Calculated properties

According to r2SCAN, monoclinic erbium oxide hydroxide has a 5d orbital population per Er atom (occupied states) of 1.2, a VBM-referenced center of mass of the occupied Er 5d partial DOS of -2.41 eV, a 2p orbital population per O atom (occupied states) of 4.9, a VBM-referenced center of mass of the occupied O 2p partial DOS of -2.18 eV, a 1s orbital population per H atom (occupied states) of 0.3 and a VBM-referenced center of mass of the occupied H 1s partial DOS of -5.93 eV.
At the r2SCAN level, the (001) surface of AgV2(P2O7)2 (P-1) (ending in half a plane of AgV over O) shows a vacuum work function of 5.03 eV.
According to r2SCAN, SrIrAs₂ (R3̄m) has a DOS at the Fermi level (SOC included) of 0.42 per eV per atom.
At the r²SCAN+SOC level, L21 Ni₂MnGa shows a nickel orbital moment m_orb for S ∥ a of 0.031 Bohr magnetons and a manganese orbital moment m_orb for S ∥ a of 0.012 Bohr magnetons.
At the SevenNet-0 (machine-learned potential) level, TaRuAl (P-62m) shows a softest optical mode frequency at q = 0 (negative if unstable) of 48.69 cm⁻¹.
According to r2SCAN, Li₂PuCl₆ (P4₂/mnm) has an ab-plane hole mass of 1.8 m_0.
At the HSE06 level, NdO(NO3) (Pcca) (remark: 4f levels left out) shows a calculated Eg of 4.48 eV.
At the r²SCAN+D3(BJ) level, a sheet of cadmium(II) bromide (R3̄m) (2 layers thick) shows a cleavage energy Ecl of 0.21 J m⁻².
According to r2SCAN, Sc2NbVO7 (Cm) has a density of 3.873 g/cm3, an avg. NN distance rNN of 1.904 angstrom, a lattice parameter a of 6.398 angstrom, a b-axis length of 8.921 angstrom, a cell parameter along the c axis of 5.274 angstrom and a β angle of the conventional unit cell of 100.0 °.
At the r²SCAN+rVV10 with HSE06 band edges level, P213 CoSi(110) on F-43m InP(110) (remark: this method failed a lab check: a barrier's change between two metals on one substrate) shows an n-type barrier height of 0.21 eV and a p-type barrier height of 1.17 eV.
At the r2SCAN level, Ac₂OS₂ (P2₁/c) shows an E_form of -2.99 eV/atom.
At the r2SCAN level, Mn2Ni9Bi (P4/mmm) shows an E_form of -0.05 eV/atom.